Formula, Symmetry, Method, Result
ZnFeSnO4, Imma, r²SCAN+U, me*[001] 0.28 mₑ; me* along b 0.29 mₑ; electron m* (∥ a) 0.29 mₑ
Rb2PrCl5, Pnma, r²SCAN+rVV10, electron m* (∥ a) 2.2 mₑ; me* along b 4.0 mₑ; me*[001] 16 mₑ
Li3Ce2AgS6, C2/m, r2SCAN meta-GGA, me* along b 13 mₑ
CsSrZnCl5, C2/c, r²SCAN+rVV10, effective electron mass at 11° to the a* axis 0.45 mₑ; me* along b 0.46 mₑ; electron effective mass me* at 11° from c 0.55 mₑ